Crystal	Space group	Case	Theory	Remark	Result
CdGa4P4S	R3m	F on S's site, in the growth that favours it most	r²SCAN with HSE06 band edges	further charges may be stable	formation energy with the Fermi level at midgap 0.84 eV
P-4m2 InGaAs2(100) [zincblende (110)] covered by R3m KNO3(11-20)	-	-	r²SCAN+rVV10 with HSE06 band edges	-	valence-band edge of KNO3 above that of InGaAs2 -3.90 eV; conduction-band edge of KNO3 above that of InGaAs2 0.59 eV
SrScBi	I4/mmm	-	r²SCAN+rVV10	-	dip position in the reflection spectrum 730 nm; reflectivity at the dip wavelength 24 %
Au7Ca2Ga2	C2/m	-	r2SCAN	-	CIE L* 85; CIELAB red-green coordinate a* -1; yellowness (b*) 10; chroma C* 10